Q: What does DFT (r2SCAN) give for ZnPtLiNa in F-43m, #216?
A: The ΔH_f is -0.36 eV per atom.

Q: What does PET-OMat-S (machine-learned potential) give for Ga3RhLa in I4mm, #107?
A: The ΔH_f is -0.70 eV per atom.

Q: What does r2SCAN+rVV10 give for TiTaTe in P4/nmm?
A: The ΔH_f is -0.51 eV per atom.

Q: What does DFT (r2SCAN) give for PrCuAl3 in I4mm?
A: The ΔH_f is -0.51 eV per atom.

Q: What does DFT (r2SCAN) give for YB3O6 in P-6m2, #187?
A: The ΔH_f is -2.87 eV per atom.

Task: estimate the DFT (r2SCAN) result for Zn2Au4U in I4/mmm, #139.
Answer: ΔH_f -0.38 eV per atom

Q: What does DFT (r2SCAN) give for NbYO4 in I41/amd, #141?
A: The ΔH_f is -3.34 eV per atom.

Task: estimate the r2SCAN+rVV10 result for Sn3SrS4 in R3m, #160.
Answer: ΔH_f -0.97 eV per atom

Task: estimate the PET-OMAD-S (machine-learned potential) result for Mo3Ag in P4/mmm.
Answer: ΔH_f 0.40 eV per atom

Task: estimate the DFT (r2SCAN) result for Zn4Ni6Mn3Sb7 in R3, #146.
Answer: ΔH_f -0.26 eV per atom

Q: What does DFT (r2SCAN) give for Co3Sn2Ge in P6/mmm?
A: The ΔH_f is 0.09 eV per atom.

Task: estimate the r2SCAN+rVV10 result for Li2HfP2 in P-3m1.
Answer: ΔH_f -1.06 eV per atom